- orthorhombic tantalum(V) oxide (Pmmn): r2SCAN+rVV10 conventional cell volume 192.3 Å³, number of formula units Z 2
- ZrIn (P4/mmm): r2SCAN cell volume 43.88 Å³, number of atoms in the cell 2, volume per atom 21.94 Å³
- TlBa3I7 (Cmcm): r2SCAN+rVV10 cell volume V 2185 Å³, number of atoms in the cell 44
- KRb3Zn2Se4 (Cm): r2SCAN volume of the conventional unit cell 633.5 Å³, number of formula units Z 2